First-principles data

With r2SCAN+rVV10, we obtain for Ba$_2$PtGe (R3m) an unscreened free-carrier plasma energy ħω_p of 2.40 eV, a minimum unscreened plasma energy over polarizations of 1.19 eV, an energy of the lowest plasmon mode of 9.21 eV, a −ε$_1$/ε$_2$ at 633 nm of 0.80, a percentage of solar radiation absorbed by an opaque slab of 50 % and a daylight transmittance of a 10 nm film of 57 %.